First-principles data

rhombohedral CsIn2NpBr6 (R3, rhombohedral) / r2SCAN+rVV10 / site moments (Np) 3.75 μB